Ca2La3Ge3 (space group P6_3/mcm) was studied in r2SCAN, where its quadrupole coupling size (La) equals 41.1 MHz, its highest NQR line (La) equals 8.58 MHz, its field gradient Vzz (Ge) equals 5.80 ×10²¹ V/m², its field gradient's asymmetry (Ge) equals 0.59, its quadrupole coupling size (Ge) equals 27.5 MHz and its highest NQR line (Ge) equals 4.45 MHz. Within r²SCAN+U, SrCrF4 (space group I4/mcm) is found to have a quadrupole coupling size (Cr) of 3.26 MHz, a highest NQR line (Cr) of 1.75 MHz, a field gradient Vzz (F) of 5.14 ×10²¹ V/m² and a field gradient's asymmetry (F) of 0.37. Within PBEsol, YScC (space group P2/m) (remark: without LO-TO splitting) is found to have a highest zone-center phonon frequency of 536 cm-1. Mo at the Fe position (Mo_Fe) (site 1 of 2) in CaTi2O4-type iron(II,III) oxide (sublattice concentration 1/18) was studied in r2SCAN (remark: not the ground state), where its net spin moment of the cell equals 78 μB and its largest spin moment on one atom equals 3.925 μB.